First-principles data

## PdZr4Te8 (P-3m1)
DFT (r2SCAN) results
unit cell volume (13 atoms): 376.7 Å³